First-principles data

With r²SCAN, we obtain for BiCa₃O₃Cl₃ (Pnma) (T = 300 K) a 50% thermal conductivity accumulation frequency of 58 cm⁻¹ and a 90% thermal conductivity accumulation frequency of 375 cm⁻¹.